Calculated properties

[HISS] KBrCl₂ (R-3m, #166): unit cell volume (hexagonal axes) = 352.7 Å³, number of atoms in the cell = 12
[DFT (PBEsol)] AlGaBP₃ (P3m1, #156): cell volume = 103.8 Å³, number of formula units Z = 1, volume per atom = 17.30 Å³
[MACE-MPA-0 (machine-learned potential)] Ta₃HfSe₅O₃ (Pmm2, #25): volume of the conventional unit cell (12 atoms) = 240.0 Å³
[r2SCAN meta-GGA] YLuO₃ (P3m1, #156): unit-cell volume (5 atoms) = 64.71 Å³
[r2SCAN meta-GGA] CrCoP2 (P21/m): conventional cell volume = 103.4 Å³, number of atoms in the cell = 8, volume per atom = 12.93 Å³
[PET-OMAD-S (machine-learned potential)] Ru₃AgPt (R3m, #160): unit cell volume (hexagonal axes) = 214.6 Å³, number of atoms in the cell = 15
[r2SCAN meta-GGA] NaK₃O (Pm-3m, #221): unit cell volume = 171.1 Å³, number of atoms in the cell = 5
[DFT (PBEsol)] hexagonal diamond Si: unit cell volume = 80.22 Å³, number of atoms in the cell = 4
[Tersoff (force field)] ordered Si₀.₅Ge₀.₅ (P-6m2, #187): cell volume (4 atoms) = 85.12 Å³, volume per atom = 21.28 Å³
[SevenNet-l3i5 (machine-learned potential)] Tl₂SbBi (P-4m2, #115): cell volume (4 atoms) = 166.2 Å³
[r2SCAN meta-GGA] BaB₆ (Pm-3m, #221): unit-cell volume (7 atoms) = 77.77 Å³
[r2SCAN+rVV10] Al₂GaInO₆ (C2/m, #12): conventional cell volume = 423.2 Å³, number of formula units Z = 4
[HSEsol] NaLiMg3Te4 (P-43m): cell volume V (9 atoms) = 286.2 Å³, volume per atom = 31.80 Å³
[r2SCAN meta-GGA] AuF₃ (P6₃22, #182): unit-cell volume (8 atoms) = 115.6 Å³, volume per atom = 14.44 Å³
[r2SCAN meta-GGA] Cu₂Rh (Immm, #71): cell volume V = 74.26 Å³, number of atoms in the cell = 6
[DFT (PBE)] TiFeCo3Al3 (R3m): cell volume V (hexagonal axes, Z = 3) = 286.6 Å³
[r2SCAN+rVV10] SbPoCl (P3m1): unit-cell volume = 94.95 Å³, number of formula units Z = 1
[PET-MAD-S 1.6 (machine-learned potential)] HgCd5Te6 (Cm): volume of the conventional unit cell = 845.7 Å³, number of formula units Z = 2
[r2SCAN+U] Cs₃NiO₄ (P-1, #2): unit cell volume = 382.4 Å³, number of atoms in the cell = 16
[r2SCAN meta-GGA] Ni₃P (Pm-3m, #221): volume of the conventional unit cell (4 atoms) = 41.68 Å³
[r2SCAN meta-GGA] La2Ru2Al (Cmce): cell volume V = 443.2 Å³, number of atoms in the cell = 20
[r2SCAN meta-GGA] ZrAlLaO₅ (P4/nmm, #129): volume of the unit cell (Z = 2) = 200.2 Å³
[HSE06 hybrid DFT] Ga₄Te₃SSe₂ (Cm, #8): volume of the unit cell (20 atoms) = 645.6 Å³
[mBEEF] Pb5Si2C (P3m1): conventional cell volume = 221.3 Å³, number of formula units Z = 1
[r2SCAN meta-GGA] Hf5O2N5 (C2/m): unit cell volume (24 atoms) = 277.9 Å³
[MACE-MPA-0 (machine-learned potential)] MoGeSi (I4mm): unit cell volume = 86.86 Å³, number of atoms in the cell = 6
[MACE-MPA-0 (machine-learned potential)] β-WP₂: unit-cell volume = 175.2 Å³, number of formula units Z = 4, volume per atom = 14.60 Å³
[r2SCAN+D3(BJ)] NbBiTe₄ (P2₁/m, #11): unit cell volume = 360.5 Å³, number of formula units Z = 2, volume per atom = 30.04 Å³
[r2SCAN+U+rVV10] Mn₄NBr₅ (I-4, #82): unit cell volume (20 atoms) = 536.2 Å³, volume per atom = 26.81 Å³
[r2SCAN meta-GGA] PdZnLi₂F₈ (Cmmm, #65): conventional cell volume = 266.9 Å³, number of atoms in the cell = 24
[r2SCAN meta-GGA] Pt₃SrO₆ (C2/m, #12): conventional cell volume (20 atoms) = 309.6 Å³
[r2SCAN meta-GGA] MoBa₂O₄ (I4/mmm, #139): volume of the unit cell (14 atoms) = 219.8 Å³, volume per atom = 15.70 Å³